Calculated properties

1. CuMn₂AlTe₄ [I-42m, #121]: r2SCAN crystallographic density D_x 5.04 g/cm3, cohesive energy 3.38 eV atom⁻¹
2. amorphous P₁₀Te₆₄Se₂₆ (at.%): r2SCAN+rVV10 (remark: a learned potential made the glass) mass density ρ_m 5.15 g/cm3